DFT results

crystal	symmetry	method	result
TmRhAl	Pnma	r2SCAN	unscreened plasma energy of free electrons 3.81 eV; least unscreened plasma energy over polarisations 2.19 eV; lowest plasmon 15.26 eV; plasmonic quality −ε1/ε2 at 633 nm 0.17; sunlight absorbed by an opaque piece 40 %; daylight through a 10 nm film 26 %
BaHf₄S₈	R-3m	r2SCAN+rVV10	unscreened plasma energy of free electrons 2.91 eV; least unscreened plasma energy over polarisations 0.74 eV; lowest plasmon 1.49 eV; width of clear window above plasmon 1.12 eV; sunlight absorbed by an opaque piece 66 %; daylight through a 10 nm film 90 %
LaRh2Ga	Pmmn	r2SCAN	unscreened plasma energy of free electrons 3.97 eV; least unscreened plasma energy over polarisations 2.73 eV; lowest plasmon 11.29 eV; plasmonic quality −ε1/ε2 at 633 nm 0.01; sunlight absorbed by an opaque piece 43 %; daylight through a 10 nm film 21 %
BaZnGa	Imm2	r2SCAN	unscreened plasma energy of free electrons 2.57 eV; least unscreened plasma energy over polarisations 2.27 eV; lowest plasmon 10.68 eV; sunlight absorbed by an opaque piece 44 %; daylight through a 10 nm film 21 %; width of hyperbolic range 0.00 eV
TiNiCuZn	F-43m	r2SCAN	unscreened plasma energy of free electrons 4.13 eV; lowest plasmon 14.68 eV; sunlight absorbed by an opaque piece 44 %; daylight through a 10 nm film 21 %; mean interband ε2 from 800 to 2500 nm 35
La₃Mg₂Ga	P-3m1	r2SCAN	unscreened plasma energy of free electrons 3.03 eV; lowest plasmon 10.84 eV; plasmonic quality −ε1/ε2 at 633 nm 0.10; sunlight absorbed by an opaque piece 40 %; daylight through a 10 nm film 21 %; width of hyperbolic range 0.00 eV
CaLa2YTe4	P2/m	r2SCAN+rVV10	unscreened plasma energy of free electrons 3.99 eV; least unscreened plasma energy over polarisations 3.75 eV; lowest plasmon 14.67 eV; sunlight absorbed by an opaque piece 57 %; daylight through a 10 nm film 80 %; width of hyperbolic range 0.00 eV
Sc2Ir2Ga	Immm	r2SCAN	unscreened plasma energy of free electrons 3.87 eV; least unscreened plasma energy over polarisations 2.94 eV; lowest plasmon 12.28 eV; sunlight absorbed by an opaque piece 48 %; daylight through a 10 nm film 35 %; width of hyperbolic range 0.00 eV
Sr₂PdZn₄Si₃	P-4m2	r2SCAN	unscreened plasma energy of free electrons 3.88 eV; least unscreened plasma energy over polarisations 2.69 eV; lowest plasmon 13.29 eV; sunlight absorbed by an opaque piece 47 %; daylight through a 10 nm film 23 %; width of hyperbolic range 0.00 eV
MnIr₃Al₂	P4/mmm	r2SCAN	unscreened plasma energy of free electrons 4.43 eV; least unscreened plasma energy over polarisations 1.83 eV; lowest plasmon 20.66 eV; sunlight absorbed by an opaque piece 46 %; daylight through a 10 nm film 25 %; width of hyperbolic range 0.37 eV
Pd₂Pt₃Cu₃	C2/m	r2SCAN	unscreened plasma energy of free electrons 4.22 eV; least unscreened plasma energy over polarisations 3.73 eV; plasmonic quality −ε1/ε2 at 633 nm 0.59; sunlight absorbed by an opaque piece 30 %; daylight through a 10 nm film 21 %; width of hyperbolic range 0.00 eV
Ba₂GeSi₂	C2/m	r2SCAN	unscreened plasma energy of free electrons 2.79 eV; least unscreened plasma energy over polarisations 1.84 eV; lowest plasmon 11.14 eV; sunlight absorbed by an opaque piece 54 %; daylight through a 10 nm film 37 %; width of hyperbolic range 0.00 eV
Ta₃C	Pmmn	r2SCAN	unscreened plasma energy of free electrons 3.87 eV; least unscreened plasma energy over polarisations 2.88 eV; lowest plasmon 21.64 eV; sunlight absorbed by an opaque piece 44 %; daylight through a 10 nm film 21 %; width of hyperbolic range 0.00 eV
Ti3Ru4Ga	R-3m	r2SCAN	unscreened plasma energy of free electrons 3.75 eV; least unscreened plasma energy over polarisations 3.70 eV; lowest plasmon 14.30 eV; sunlight absorbed by an opaque piece 45 %; daylight through a 10 nm film 10 %; width of hyperbolic range 0.00 eV
Y₂ScAlN	P4/mmm	r2SCAN	unscreened plasma energy of free electrons 3.13 eV; lowest plasmon 0.67 eV; interband onset 0.70 eV; width of clear window above plasmon 0.03 eV; sunlight absorbed by an opaque piece 51 %; daylight through a 10 nm film 20 %
Ti₃RhN	Cmcm	r2SCAN	unscreened plasma energy of free electrons 2.60 eV; least unscreened plasma energy over polarisations 1.99 eV; lowest plasmon 14.59 eV; sunlight absorbed by an opaque piece 42 %; daylight through a 10 nm film 22 %; width of hyperbolic range 0.00 eV